Calculations on orthorhombic Zn2BaSb2 (Pnma, No. 62) with r²SCAN + spin-orbit coupling (remark: The undoped crystal's own electrons and holes change the coefficient by 10 μV/K or more up to 10¹⁹ per cm³ at 300 K, up to 10²⁰ at 600 K and up to 10²⁰ at 900 K, and the second set's often at heavier doping and lower temperature too. Those values, of which some even have their sign reversed, hang on the overlap, and on giving electrons and holes the same relaxation time. r2SCAN can close a real gap. HSE06 gives these bands a gap of 0.05 eV) yield a undoped carriers of each sign (300 K) of 1.3e+19 per cm³, a undoped carriers of each sign (600 K) of 3.1e+19 per cm³ and a undoped carriers of each sign (900 K) of 5.6e+19 per cm³.

Calculations on monoclinic Ca5P8 (C2/m, No. 12) with HSE06 + spin-orbit coupling yield a undoped carriers of each sign (900 K) of 1.7e+15 per cm³.

Calculations on monoclinic GaBa2SbO (P21/m, No. 11) with HSE06 + spin-orbit coupling yield a undoped carriers of each sign (300 K) of 6.2e+14 per cm³, a undoped carriers of each sign (600 K) of 2.6e+17 per cm³ and a undoped carriers of each sign (900 K) of 2.8e+18 per cm³.

Calculations on triclinic Ge7Si25 (P1, No. 1) with HSE06 + spin-orbit coupling yield a undoped carriers of each sign (600 K) of 3e+15 per cm³ and a undoped carriers of each sign (900 K) of 1.7e+17 per cm³.

Calculations on Mg3Si9B36C (R3m) with HSE06 + spin-orbit coupling yield a undoped carriers of each sign (900 K) of 7.8e+15 per cm³.

With HSE06 + spin-orbit coupling, we obtain for orthorhombic Li2KAs (Pmmn, No. 59) a undoped carriers of each sign (900 K) of 9.7e+15 per cm³.

Calculations on monoclinic HfCu2Te3 (C2/m, No. 12) with r²SCAN + spin-orbit coupling (remark: The undoped crystal's own electrons and holes change the coefficient by 10 μV/K or more up to 10¹⁹ per cm³ at 300 K, up to 10¹⁹ at 600 K and up to 10²⁰ at 900 K, and the second set's often at heavier doping and lower temperature too. Those values, of which some even have their sign reversed, hang on the gap, and on giving electrons and holes the same relaxation time. r2SCAN usually makes a gap too narrow. HSE06 gives these bands a gap of 0.41 eV) yield a undoped carriers of each sign (300 K) of 2e+18 per cm³, a undoped carriers of each sign (600 K) of 1.5e+19 per cm³ and a undoped carriers of each sign (900 K) of 4e+19 per cm³.

With r²SCAN + spin-orbit coupling, we obtain for orthorhombic Cu2CaO4 (Pmna, No. 53) (remark: The undoped crystal's own electrons and holes change the coefficient by 10 μV/K or more up to 10¹⁹ per cm³ at 900 K, and the second set's often at heavier doping and lower temperature too. Those values, of which some even have their sign reversed, hang on the gap, and on giving electrons and holes the same relaxation time. r2SCAN usually makes a gap too narrow) a undoped carriers of each sign (600 K) of 1.5e+16 per cm³ and a undoped carriers of each sign (900 K) of 1.2e+18 per cm³.

With HSE06 + spin-orbit coupling, we obtain for YSc3S6 (P21/m) a undoped carriers of each sign (900 K) of 5e+15 per cm³.

Calculations on hexagonal AuScGe (P63mc, No. 186) with r²SCAN + spin-orbit coupling (remark: The undoped crystal's own electrons and holes change the coefficient by 10 μV/K or more up to 10²⁰ per cm³ at 300 K, up to 10²⁰ at 600 K and up to 10²⁰ at 900 K, and the second set's often at heavier doping and lower temperature too. Those values, of which some even have their sign reversed, hang on the overlap, and on giving electrons and holes the same relaxation time. r2SCAN can close a real gap. HSE06 gives these bands no gap) yield a undoped carriers of each sign (300 K) of 2e+20 per cm³, a undoped carriers of each sign (600 K) of 2.8e+20 per cm³ and a undoped carriers of each sign (900 K) of 3.9e+20 per cm³.

Calculations on CuPt-ordered AlGaAs2 (R3m, No. 160) with HSE06 + spin-orbit coupling yield a undoped carriers of each sign (900 K) of 9.5e+14 per cm³.

With HSE06 + spin-orbit coupling, we obtain for tetragonal BiBaSe2F (P4/nmm, No. 129) a undoped carriers of each sign (300 K) of 1.3e+15 per cm³, a undoped carriers of each sign (600 K) of 5.7e+17 per cm³ and a undoped carriers of each sign (900 K) of 5.6e+18 per cm³.

Calculations on monoclinic Sc2S3 (C2/c, No. 15) with HSE06 + spin-orbit coupling yield a undoped carriers of each sign (900 K) of 5.1e+14 per cm³.

Calculations on tetragonal MgCu2GeSe4 (I-42m, No. 121) with r²SCAN + spin-orbit coupling (remark: The undoped crystal's own electrons and holes change the coefficient by 10 μV/K or more up to 10¹⁸ per cm³ at 600 K and up to 10¹⁹ at 900 K, and the second set's often at heavier doping and lower temperature too. Those values, of which some even have their sign reversed, hang on the gap, and on giving electrons and holes the same relaxation time. r2SCAN usually makes a gap too narrow. HSE06 gives these bands a gap of 1.15 eV) yield a undoped carriers of each sign (300 K) of 1.2e+15 per cm³, a undoped carriers of each sign (600 K) of 3e+17 per cm³ and a undoped carriers of each sign (900 K) of 3.1e+18 per cm³.

With HSE06 + spin-orbit coupling, we obtain for rhombohedral As4Se3 (R-3m, No. 166) a undoped carriers of each sign (300 K) of 7.9e+17 per cm³, a undoped carriers of each sign (600 K) of 1e+19 per cm³ and a undoped carriers of each sign (900 K) of 3.3e+19 per cm³.

Calculations on Ag2ZnGeSe4 (I-4) with HSE06 + spin-orbit coupling yield a undoped carriers of each sign (900 K) of 1.2e+16 per cm³.